First-principles data

## rock-salt SnSe (Fm-3m)
DFT (LDA) results
unit cell volume (8 atoms): 204.0 Å³
volume per atom: 25.50 Å³

## La5As4P (I4/mmm)
SCAN+rVV10 results
unit cell volume: 581.6 Å³
number of formula units Z: 2

## YScGe2O7 (C2)
DFT-PBEsol results
unit cell volume: 286.7 Å³
number of formula units Z: 2
volume per atom: 13.03 Å³

## Pd2Tl (P63/mmc)
DFT (r2SCAN) results
conventional cell volume (6 atoms): 104.9 Å³
volume per atom: 17.49 Å³

## Hf4Os3Zn (R-3m)
DFT (r2SCAN) results
unit cell volume (hexagonal axes, 24 atoms): 414.2 Å³

## Y2MnSnO6 (R3)
r2SCAN+U results
unit cell volume (hexagonal axes): 393.6 Å³
number of formula units Z: 3
volume per atom: 13.12 Å³

## Ti2WAl2Ga (C2/m)
hybrid DFT (HSE06) results
cell volume: 191.6 Å³
number of formula units Z: 2

## Sr3PbS4 (Pm-3m)
DFT (LDA) results
unit cell volume (Z = 1): 206.7 Å³
volume per atom: 25.83 Å³

## ordered Sn0.5Ge0.5Te (Pmn21)
rev-vdW-DF2 results
unit cell volume (8 atoms): 239.7 Å³

## Cd2InAl3O8 (R-3m)
DFT (r2SCAN) results
cell volume (hexagonal axes, 42 atoms): 471.6 Å³

## Ru2Co2PtNi (P4/mmm)
PET-OMat-S (machine-learned potential) results
unit cell volume (6 atoms): 76.63 Å³

## Ti2TaCo2Si3 (Cmcm)
DFT-PBE results
unit cell volume (32 atoms): 437.8 Å³

## Zr2AuGa3 (R-3m)
PET-MAD-S 1.6 (machine-learned potential) results
unit-cell volume (hexagonal axes, 18 atoms): 311.3 Å³

## Bi2SiO5 (Cmc21)
DFT (r2SCAN) results
cell volume V (32 atoms): 446.8 Å³
volume per atom: 13.96 Å³

## Ti5Ga3 (P63/mcm)
r2SCAN+rVV10 results
unit-cell volume (Z = 2): 261.0 Å³

## B4N3P (R-3m)
PET-OMAD-S+D3(BJ) (machine-learned potential) results
cell volume V (hexagonal axes, Z = 6): 508.0 Å³
volume per atom: 10.58 Å³